compound; symmetry; case; theory; remark; result
tetragonal Zr4MnPd3; No. 123; -; r2SCAN meta-GGA; -; D(E_F) 0.82 per eV per atom
tetragonal YPt7Bi2P2; No. 139; -; r2SCAN meta-GGA; -; "Y 4d contribution to N(E_F) in states per eV per Y atom 0.092; Pt 5d contribution to N(E_F) in states per eV per Pt atom 0.18; Bi 6s contribution to N(E_F) in states per eV per Bi atom 0.037; Bi 6p contribution to N(E_F) in states per eV per Bi atom 0.42; P 3p contribution to N(E_F) in states per eV per P atom 0.32"
Ba2Ta2O7; Imma; +2.4% shear strain between [001] and [010]; HSE06 hybrid DFT; -; calculated band gap E_g 4.54 eV
monoclinic calcium metavanadate; No. 12; n-type carriers; HSE06 with spin–orbit coupling; The electrons are so heavy that they may hop rather than move in bands, which the calculation assumes; "maximum S²σ/τ at 300 K 20 ×10¹⁰ W/(m K² s); maximum S²σ/τ at 600 K 28 ×10¹⁰ W/(m K² s); maximum S²σ/τ at 900 K 28 ×10¹⁰ W/(m K² s)"
BaZnTiF7; P21/c; -; r2SCAN+U; -; "F 2p orbital occupancy per atom 5.7; occupied F 2p band center relative to the valence band maximum -5.58 eV"
triclinic MgAuO2; No. 2; -; r2SCAN with spin–orbit coupling; -; "valence-band spin splitting Δ_v 0.00 meV; spin-splitting coefficient α_VB 0.00 eV Å; spin-orbit-induced spin splitting in the conduction band 0.00 meV; conduction-band spin-splitting coefficient α 0.00 eV Å"
trigonal Co2Pb3; No. 164; -; PET-OMat-S (machine-learned potential); -; lowest optical phonon frequency at Γ (imaginary shown as negative) 56.68 cm^-1
cubic Cu3TaS4 (110)/rhombohedral NaScO2 (0001); -; -; r2SCAN+rVV10; -; "separation work 1.24 J/m2; shortest film–substrate distance 1.87 Å"
monoclinic LiGa(NH2)4; No. 14; -; r2SCAN+rVV10; -; bulk modulus B_0 19 GPa
rhombohedral Zn3Rh3O8; No. 166; -; HSE06 hybrid DFT; -; max. abs. magnetic moment per Rh atom (within atomic spheres) 0.19 μ_B
orthorhombic Ta2WTiC4; No. 38; -; r2SCAN meta-GGA; -; "density 11.98 g cm⁻³; average nearest-neighbor distance 2.193 Å; lattice parameter a 2.997 Å; unit-cell edge length b 5.656 Å; c-axis lattice parameter 10.49 Å; avg. NN distance at the Ti site (6 neighbors) 2.278 Å"
monoclinic Ba2SiTe2S2(10-4) surface; No. 11; top layer Ba0.5Te0.5 (out of Ba2SiTe2S2), then a half layer of Ba2SiTe2S2, Ba1.5SiTe1.5S2 (out of Ba2SiTe2S2) and Ba2SiTe2S2, from the bulk band edges; HSE06 hybrid DFT; -; valence band maximum below the vacuum level 3.78 eV
EuMnPO; Pmc21; -; HSE06 hybrid DFT; -; calculated band gap E_g 0.25 eV
PdSi on Si(001), with segregated Au; -; -; r2SCAN with HSE06 band edges; this method failed its lab check; "n-type barrier height 0.70 eV; p-type barrier height 0.42 eV"
tetragonal LiAu4F5; No. 79; -; r2SCAN+rVV10; -; formation enthalpy -1.04 eV per atom
monoclinic In4Ge4Te3S; No. 6; -; HSE12; -; calculated band gap E_g 0.66 eV